Calculated properties

crystal & space group & theory & cell volume V [Å³] & number of atoms in the cell \\
\hline
monoclinic La2Si2O7 & No. 12 & MACE-MPA-0 (machine-learned potential) & 329.2 & 22 \\